Computed values

HSE06 gives Mg2SnCdSe4 (magnesium tin cadmium selenide) (C2/m) (biaxially strained by +1.5% in the (010) plane) a longest distance from Se to its first shell of neighbours of 2.983 Å and a strain normal to the (010) plane of -1.137 %.